Simulation summary

compound	symmetry	system	functional	remark	specific surface energy [J/m^2]
Sr3Mg6Si5	P63/m	(20-23) surface	r²SCAN	perhaps lowered by a distortion	0.86
(100)-oriented orthorhombic BiCoO3 surface	Pnma	spin-unpolarized	r²SCAN	-	1.05
(10-2)-oriented AlSiO3(OH) phase Egg surface	-	O termination above O and SiH	r²SCAN	-	1.22
(110)-oriented tetragonal Mn2Fe3Pt2Ni3 surface	P4mm	3.7 Å thick	HSE	not the ground state; doubtful: it includes the strain energy of another functional's geometry	1.81